DFT results

According to r²SCAN, La₂PuN₄ (space group Pbam) has an energy above the convex hull of 0.0 meV/atom, an atomisation energy per atom of 5.75 eV per atom, a mass per unit volume of 8.56 g/cm3 and a formation enthalpy with spin-orbit coupling of -1.483 eV per atom.
At the r²SCAN with HSE06 band edges level, B on Ga's site in FeGa3 (space group P42/mnm) (site 4c at 0 0.5 0, in the growth that favours it most) shows a formation energy for E_F in the middle of the band gap of 1.60 eV.